- RbSH (space group P2₁/m, #11): r²SCAN+rVV10 elastic constant (C11) 20.2 GPa, elastic constant (C12) 19.6 GPa, elastic constant (C13) 5.0 GPa, elastic constant (C22) 28.2 GPa, elastic constant (C23) 5.0 GPa, elastic constant (C33) 37.1 GPa
- NdNi₄Cd (space group F4̄3m, #216): r²SCAN elastic constant (C11) 200 GPa, elastic constant (C12) 104 GPa, elastic constant (C44) 64.9 GPa
- Ba₂SrWO₆ (space group P2₁/c, #14): r²SCAN elastic constant (C44) 27.0 GPa, elastic constant (C55) 36.5 GPa, elastic constant (C66) 45.4 GPa, elastic constant (C15) -9.3 GPa, elastic constant (C25) 11.5 GPa, elastic constant (C35) -2.6 GPa
- C₁₆H₆CoN₁₀ (space group P2₁/c, #14): r²SCAN+rVV10 elastic constant (C11) 24.5 GPa, elastic constant (C12) 11.4 GPa, elastic constant (C13) 13.4 GPa, elastic constant (C22) 61.4 GPa, elastic constant (C23) 12.9 GPa, elastic constant (C33) 30.5 GPa